DFT results

Q: What does MACE-MPA-0 (machine-learned potential) give for ZnCdLi₆ [R-3m]?
A: The conventional cell volume (hexagonal axes, 24 atoms) is 425.3 Å³.